Computed values

1. Mn2GaN (P6_3/mmc, #194): r²SCAN imaginary part of the interband dielectric function at 3 eV 15, imaginary part of the interband dielectric function at 5 eV 9.0
2. WMo2Ga8 (C2/m, #12): r²SCAN imaginary part of the interband dielectric function at 3 eV 21, imaginary part of the interband dielectric function at 5 eV 21
3. dicopper selenide (C2/m, #12): r2SCAN+rVV10 imaginary part of the interband dielectric function at 0.5 eV 2.6, imaginary part of the interband dielectric function at 0.75 eV 3.2, imaginary part of the interband dielectric function at 1 eV 4.9, imaginary part of the interband dielectric function at 1.25 eV 7.0, imaginary part of the interband dielectric function at 1.5 eV 12, imaginary part of the interband dielectric function at 2 eV 15
4. RhPt (C2/m, #12): r²SCAN imaginary part of the interband dielectric function at 3 eV 12, imaginary part of the interband dielectric function at 5 eV 4.2
5. TlAg2TeBr8 (P2/m): r2SCAN+rVV10 imaginary part of the interband dielectric function at 3 eV 7.4, imaginary part of the interband dielectric function at 5 eV 2.4
6. AgGaAl2 (R-3m): r²SCAN imaginary part of the interband dielectric function at 0.5 eV 65, imaginary part of the interband dielectric function at 0.75 eV 67, imaginary part of the interband dielectric function at 1 eV 57, imaginary part of the interband dielectric function at 1.25 eV 34, imaginary part of the interband dielectric function at 1.5 eV 27, imaginary part of the interband dielectric function at 2 eV 36
7. RhGe4P4 (P1): r²SCAN imaginary part of the interband dielectric function at 3 eV 16, imaginary part of the interband dielectric function at 5 eV 15
8. La6Au3N2 (I4/mmm, #139): r²SCAN imaginary part of the interband dielectric function at 0.5 eV 64, imaginary part of the interband dielectric function at 0.75 eV 43, imaginary part of the interband dielectric function at 1 eV 30, imaginary part of the interband dielectric function at 1.25 eV 19, imaginary part of the interband dielectric function at 1.5 eV 12, imaginary part of the interband dielectric function at 2 eV 8.6
9. Ca3Pd4Si2 (C2/m, #12): r²SCAN imaginary part of the interband dielectric function at 0.5 eV 57, imaginary part of the interband dielectric function at 0.75 eV 30, imaginary part of the interband dielectric function at 1 eV 26, imaginary part of the interband dielectric function at 1.25 eV 21, imaginary part of the interband dielectric function at 1.5 eV 19, imaginary part of the interband dielectric function at 2 eV 8.6
10. LaAl3Ge3 (R-3, #148): r²SCAN imaginary part of the interband dielectric function at 0.5 eV 0.22, imaginary part of the interband dielectric function at 0.75 eV 0.51, imaginary part of the interband dielectric function at 1 eV 5.9, imaginary part of the interband dielectric function at 1.25 eV 16, imaginary part of the interband dielectric function at 1.5 eV 17, imaginary part of the interband dielectric function at 2 eV 15
11. Zr4NbAu3 (P4/mmm, #123): r²SCAN imaginary part of the interband dielectric function at 0.5 eV 121, imaginary part of the interband dielectric function at 0.75 eV 74, imaginary part of the interband dielectric function at 1 eV 42, imaginary part of the interband dielectric function at 1.25 eV 28, imaginary part of the interband dielectric function at 1.5 eV 22, imaginary part of the interband dielectric function at 2 eV 15
12. Ca7Al3N2 (Cmmm, #65): r²SCAN imaginary part of the interband dielectric function at 0.5 eV 5.1, imaginary part of the interband dielectric function at 0.75 eV 6.5, imaginary part of the interband dielectric function at 1 eV 7.0, imaginary part of the interband dielectric function at 1.25 eV 5.9, imaginary part of the interband dielectric function at 1.5 eV 6.8, imaginary part of the interband dielectric function at 2 eV 8.9
13. HfMoAl (Imma, #74): r²SCAN imaginary part of the interband dielectric function at 0.5 eV 62, imaginary part of the interband dielectric function at 0.75 eV 40, imaginary part of the interband dielectric function at 1 eV 41, imaginary part of the interband dielectric function at 1.25 eV 42, imaginary part of the interband dielectric function at 1.5 eV 32, imaginary part of the interband dielectric function at 2 eV 23
14. Ni2RhCu (I4/mmm, #139): r²SCAN imaginary part of the interband dielectric function at 3 eV 12, imaginary part of the interband dielectric function at 5 eV 4.6
15. Ta2IrSe6 (C2/m, #12): r2SCAN+rVV10 imaginary part of the interband dielectric function at 0.5 eV 10, imaginary part of the interband dielectric function at 0.75 eV 2.7, imaginary part of the interband dielectric function at 1 eV 3.0, imaginary part of the interband dielectric function at 1.25 eV 4.4, imaginary part of the interband dielectric function at 1.5 eV 4.6, imaginary part of the interband dielectric function at 2 eV 5.0
16. Ag5GaAl2 (Pbam): r²SCAN imaginary part of the interband dielectric function at 3 eV 7.4, imaginary part of the interband dielectric function at 5 eV 4.0